Computed values

Crystal & Space group & Theory & Magnitude of the Zn quadrupole coupling constant [MHz] & Highest NQR transition frequency for Zn [MHz] \\
\hline
Ti$_{2}$IrZn & Cmcm, No. 63 & DFT (r2SCAN) & 7.01 & 2.10 \\